{"formula": "NaLiNiO2", "sg": "P3m1", "xc": "GGA-PBEsol", "unit cell volume [Å³]": 51.72, "number of atoms in the cell": 5}
{"formula": "Al4AsSb3", "sg": "Amm2", "xc": "r²SCAN", "volume of the conventional unit cell [Å³]": 444.9, "number of atoms in the cell": 16}
{"formula": "perovskite BaSnO3", "xc": "r2SCANh", "volume of the unit cell [Å³]": 69.85, "number of atoms in the cell": 5, "volume per atom [Å³]": 13.97}
{"formula": "Sn3S2Se4", "sg": "Cm", "xc": "MACE-MPA-0+D3(BJ) (machine-learned potential)", "unit cell volume (Z = 2) [Å³]": 441.6, "volume per atom [Å³]": 24.53}
{"formula": "Cs2Na2SeTe", "sg": "P4mm", "xc": "DFT-LDA", "volume of the unit cell (6 atoms) [Å³]": 203.6, "volume per atom [Å³]": 33.93}
{"formula": "Pd3Cu", "sg": "P63/mmc", "xc": "SOGGA", "unit cell volume (Z = 2) [Å³]": 109.4, "volume per atom [Å³]": 13.67}
{"formula": "Cu3AsS4", "sg": "Pmn21", "xc": "r²SCAN", "unit cell volume (Z = 2) [Å³]": 289.4, "volume per atom [Å³]": 18.09}
{"formula": "ThHfN2", "sg": "R-3m", "xc": "r²SCAN", "conventional cell volume (hexagonal axes) [Å³]": 168.7, "number of formula units Z": 3}
{"formula": "BaY2S3", "sg": "P-3m1", "xc": "DFT-LDA", "conventional cell volume [Å³]": 136.3, "number of formula units Z": 1, "volume per atom [Å³]": 22.71}
{"formula": "SrMg2SnSi", "sg": "I4mm", "xc": "r²SCAN", "volume of the conventional unit cell (10 atoms) [Å³]": 252.9}
{"formula": "AgCuAl2S4", "sg": "I-42m", "xc": "SOGGA", "cell volume [Å³]": 305.6, "number of atoms in the cell": 16}
{"formula": "CsPtPS4", "sg": "I4/mcm", "xc": "GGA-PBE", "volume of the conventional unit cell [Å³]": 971.3, "number of atoms in the cell": 28, "volume per atom [Å³]": 34.69}
{"formula": "Ni5CuIn2", "sg": "R-3m", "xc": "HSE", "conventional cell volume (hexagonal axes) [Å³]": 308.6, "number of formula units Z": 3}
{"formula": "V2MoO4", "sg": "Imma", "xc": "r2SCAN+U", "unit cell volume [Å³]": 323.1, "number of atoms in the cell": 28, "volume per atom [Å³]": 11.54}
{"formula": "BaIn2H2", "sg": "P-3m1", "xc": "r²SCAN", "volume of the conventional unit cell (5 atoms) [Å³]": 106.9}
{"formula": "zinc-blende InP", "xc": "SevenNet-0 (machine-learned potential)", "volume of the conventional unit cell [Å³]": 211.4, "number of atoms in the cell": 8}
{"formula": "Ga4PSb3", "sg": "Amm2", "xc": "vdW-DF-cx", "unit cell volume [Å³]": 437.4, "number of atoms in the cell": 16}
{"formula": "Ru2N", "sg": "P42/mnm", "xc": "GGA-PBEsol", "conventional cell volume (6 atoms) [Å³]": 67.84}
{"formula": "wurtzite ZnTe", "sg": "P63mc", "xc": "HSE06+D3", "unit-cell volume [Å³]": 110.4, "number of atoms in the cell": 4}
{"formula": "Ba3In", "sg": "P63/m", "xc": "revTPSS", "cell volume (Z = 2) [Å³]": 368.2}
{"formula": "Zr3GeN", "sg": "Cmcm", "xc": "r²SCAN", "unit cell volume (20 atoms) [Å³]": 337.8}
{"formula": "Cu7Ag2", "sg": "P-31m", "xc": "EAM (force field)", "unit cell volume (Z = 1) [Å³]": 120.3}
{"formula": "Ni4CdP3", "sg": "Imm2", "xc": "r²SCAN", "unit cell volume (Z = 2) [Å³]": 206.4, "volume per atom [Å³]": 12.90}
{"formula": "K2HfTe3O12", "sg": "R-3m", "xc": "r²SCAN", "unit cell volume (hexagonal axes, Z = 3) [Å³]": 811.1, "volume per atom [Å³]": 15.02}